Computed values

crystal & symmetry & theory & result \\
\hline
CoSc6Te5 & C2/m & r²SCAN+rVV10 & sizes of spin moments (with spin-orbit coupling, Co) 0.34 μB \\
AmOBr & P4/nmm & r²SCAN & sizes of spin moments (with spin-orbit coupling, Am) 5.24 μB; net spin moment (with spin-orbit coupling) 5.84 μB per formula unit \\
Mn3ReO6 & P1 & r²SCAN+U & sizes of spin moments (with spin-orbit coupling, Re) 0.38 μB; net spin moment (with spin-orbit coupling) 0.96 μB per formula unit \\
Na3Cr3SnSe8 & R-3m & r²SCAN & sizes of spin moments (with spin-orbit coupling, Cr) 2.95 μB; net spin moment (with spin-orbit coupling) 9.00 μB per formula unit \\
YbBr3 & C2/m & r²SCAN+rVV10 & sizes of spin moments (with spin-orbit coupling, Yb) 0.73 μB \\
WCrP2 & Pmc21 & r²SCAN & sizes of spin moments (with spin-orbit coupling, Cr) 1.84 μB \\
RbAuPaSe3 & Cmcm & r²SCAN+rVV10 & sizes of spin moments (with spin-orbit coupling, Pa) 0.90 μB \\
RbLiUSe3 & P21/m & r²SCAN+rVV10 & sizes of spin moments (with spin-orbit coupling, U) 1.86 μB; net spin moment (with spin-orbit coupling) 1.90 μB per formula unit \\
VAu3 & P4/nmm & r²SCAN & sizes of spin moments (with spin-orbit coupling, V) 1.90 μB \\
HfTiFeRu & P4mm & r²SCAN & sizes of spin moments (with spin-orbit coupling, Hf) 0.15 μB; sizes of spin moments (with spin-orbit coupling, Ti) 0.34 μB; sizes of spin moments (with spin-orbit coupling, Fe) 1.27 μB \\
Ta2VTe4 & C2/m & r²SCAN & sizes of spin moments (with spin-orbit coupling, V) 2.36 μB \\
NiRh14Ir & Amm2 & r²SCAN & sizes of spin moments (with spin-orbit coupling, Ni) 1.01 μB; sizes of spin moments (with spin-orbit coupling, Ir) 0.23 μB \\
NaTl2VCl6 & C2/m & r²SCAN+U+rVV10 & sizes of spin moments (with spin-orbit coupling, V) 1.74 μB \\
RbAmPo2 & R-3m & r²SCAN+rVV10 & sizes of spin moments (with spin-orbit coupling, Am) 6.16 μB; sizes of spin moments (with spin-orbit coupling, Po) 0.11 μB \\
WCl4 & P-1 & r²SCAN+U+rVV10 & sizes of spin moments (with spin-orbit coupling, W) 1.19 μB \\
Cs3NpO2Cl4 & C2/c & r²SCAN+U & sizes of spin moments (with spin-orbit coupling, Np) 1.46 μB; net spin moment (with spin-orbit coupling) 1.90 μB per formula unit \\